Computed values

r²SCAN+U run on Ba2V3O9 (space group P21) finished: net magnetic moment = 0.00 μB/formula unit